{"compound": "ordered CdTe0.25Se0.75", "space_group": "P-43m, cubic", "method": "r2SCAN and r2SCAN+rVV10", "remark": "signs depend on the cell's orientation", "electro-optical coefficient r41 [pm/V]": 4.16}
{"compound": "LiNi2O5P", "space_group": "I41md, tetragonal", "method": "r2SCAN+U", "net magnetization [μB per atom]": 0.0}